TiNbRu₂ (Cmcm, no. 63) / GGA-PBEsol / volume of the unit cell: 237.0 Å³ / number of formula units Z: 4 / volume per atom: 14.81 Å³
TaRh2Au (Pmmn) / r²SCAN / volume of the unit cell: 122.5 Å³ / number of formula units Z: 2
RbCuSe (P6₃/mmc, no. 194) / r²SCAN / volume of the unit cell: 156.5 Å³ / number of formula units Z: 2 / volume per atom: 26.09 Å³
Hf₄PtZn (P4/mmm, no. 123) / LAK / volume of the unit cell (Z = 1): 120.5 Å³ / volume per atom: 20.09 Å³
ScAsTe (Pnma, no. 62) / r²SCAN+D4 / volume of the unit cell: 266.3 Å³ / number of formula units Z: 4
Fe (I4/mmm, no. 139) / GGA-PBEsol / volume of the unit cell: 20.49 Å³ / number of atoms in the cell: 2
Bi₁₆Te₃ (R3̄m, no. 166) / r²SCAN+rVV10 / volume of the unit cell (hexagonal axes): 2010 Å³ / number of formula units Z: 3 / volume per atom: 35.26 Å³
Mg₂CdZnTe₄ (Cm, no. 8) / MACE-MPA-0 (machine-learned potential) / volume of the unit cell: 544.5 Å³ / number of formula units Z: 2
Y₂Cu₂O₅ (Pna2₁, no. 33) / r²SCAN+U / volume of the unit cell: 472.0 Å³ / number of atoms in the cell: 36
Li₄H₁₆As₃PC₄O₁₂ (P1, no. 1) / MACE-MPA-0+D3(BJ) (machine-learned potential) / volume of the unit cell (Z = 1): 430.6 Å³
BaAu (P63/mmc) / PET-OMAD-S (machine-learned potential) / volume of the unit cell: 310.0 Å³ / number of formula units Z: 4
WIrGe₂ (Fm3̄m, no. 225) / GGA-PBE / volume of the unit cell (Z = 4): 239.8 Å³
In₃Au₂SbP₄ (Cm, no. 8) / r²SCAN / volume of the unit cell: 417.5 Å³ / number of formula units Z: 2
RbNaSr₃Ir₈Si₈ (I4mm, no. 107) / r²SCAN+rVV10 / volume of the unit cell: 804.7 Å³ / number of formula units Z: 2
CuZnAlSb2 (Pmmm) / LDA / volume of the unit cell (Z = 1): 101.3 Å³ / volume per atom: 20.25 Å³
PtAuZn₂Ge₂ (R3m, no. 160) / GGA-PBE / volume of the unit cell (hexagonal axes, 18 atoms): 341.9 Å³ / volume per atom: 18.99 Å³
Sc₃N (I4/mmm, no. 139) / r²SCAN / volume of the unit cell: 725.2 Å³ / number of formula units Z: 10 / volume per atom: 18.13 Å³
CdZnTe₂ (P3m1, no. 156) / Stillinger-Weber (force field) / volume of the unit cell: 124.1 Å³ / number of formula units Z: 1
LaSc6InN8 (C2/m) / GGA-PBEsol / volume of the unit cell (32 atoms): 393.9 Å³ / volume per atom: 12.31 Å³
Ag₈Hg₃Ge₄RuTe₈S₈ (C2, no. 5) / r²SCAN+rVV10 / volume of the unit cell (64 atoms): 1671 Å³
U₅Ni₃C (Ama2, no. 40) / r²SCAN / volume of the unit cell (36 atoms): 655.2 Å³ / volume per atom: 18.20 Å³
MnFe₂Pt (Pmm2, no. 25) / GGA-PBE / volume of the unit cell: 107.4 Å³ / number of atoms in the cell: 8
AlB7N8 (P-6m2) / PBE+D3(BJ) / volume of the unit cell: 158.6 Å³ / number of atoms in the cell: 16
Cs2Li2HfTe4 (C222) / r²SCAN+rVV10 / volume of the unit cell: 667.1 Å³ / number of atoms in the cell: 18